Q: What does HSE06+D3(BJ) give for monoclinic In₄Se₅S (#8)?
A: The conventional cell volume is 483.7 Å³ and the number of formula units Z is 2.